Simulation summary

r²SCAN+rVV10 run on C10H10N4O2 (C2/c, No. 15) finished: elastic tensor component C44 = 12.7 GPa, elastic tensor component C55 = 6.6 GPa, elastic tensor component C66 = 6.4 GPa, elastic tensor component C15 = 0.5 GPa, elastic tensor component C25 = 4.0 GPa, elastic tensor component C35 = 6.9 GPa
DFT-LDA run on AlBN2 (Pm, No. 6), uniaxially strained by +2% along [100], zero transverse strain finished: softest optical mode frequency at q = 0 (negative if unstable) = 290.0 1/cm
HSE06 hybrid DFT run on ordered Si0.5Ge0.5C (Pmn21, No. 31) finished: calculated band gap Eg = 2.8 eV
r2SCAN meta-GGA run on BiBa3NaO6 (R-3c, No. 167) finished: static relative permittivity = 15